Simulation summary

Compound & Symmetry & Theory & Result \\
\hline
Co$_4$K$_{10}$O$_9$ & #1 & r2SCAN+U & calculated E$_g$ (direct) 2.12 eV \\
BiKSr & #62 & HSE & calculated E$_g$ (direct) 1.27 eV; calculated band gap including spin-orbit coupling 0.91 eV; calculated lowest direct energy gap with spin–orbit effects 0.91 eV \\